| Crystal | Space group | Theory | Result |
|---|---|---|---|
| ScAlO<sub>3</sub> | R3c, no. 161 | PBE+rVV10L | unit cell volume (hexagonal axes, 30 atoms) 298.6 Å³ |
| Ni<sub>3</sub>BeSi<sub>2</sub> | P-3m1, no. 164 | PBEsol | unit cell volume (Z = 1) 61.02 Å³; volume per atom 10.17 Å³ |